Computed values

r2SCAN predicts that Mg$_4$Rh$_2$Ag$_3$ intermetallic (P$\bar{3}$m1) has a unit cell volume of 146.1 Å³, a number of atoms in the cell of 9 and a volume per atom of 16.24 Å³.
r2SCAN+U predicts that KBa$_{23}$Co$_7$O$_{36}$(NO$_4$) (C2) has a unit cell volume (Z = 2) of 2460 Å³ and a volume per atom of 17.08 Å³.
r2SCAN+U gives MgNiTc$_2$O$_6$ (magnesium nickel technetium oxide) (R3) a unit cell volume (hexagonal axes, Z = 3) of 315.9 Å³.
vdW-DF-cx predicts that MnP-type CoP has a unit-cell volume of 89.60 Å³ and a number of atoms in the cell of 8.